{"formula": "monoclinic Ba2InF7", "sg": "No. 14", "xc": "r²SCAN", "electron effective mass mn* (density of states) [m_0]": 0.62, "effective density of states in the conduction band at 300 K [cm^-3]": 1.2e+19, "E_CB2 − E_CB1 [eV]": 0.59, "mdh* [m_0]": 27, "effective density of states at the valence band edge at 300 K [cm^-3]": 3.6e+21, "valence-band separation Ev1 − Ev2 [eV]": 0.00}
{"formula": "trigonal Cd3Zn3Se5Te", "sg": "No. 156", "xc": "M05-2X", "computed minimum direct band gap [eV]": 3.777}